Mg2Co3P (space group No. 194) was studied in r2SCAN, where its nearest-neighbour bond length d(Co–P) equals 2.37 Å and its nearest-neighbour bond length d(Mg–Co) equals 2.74 Å.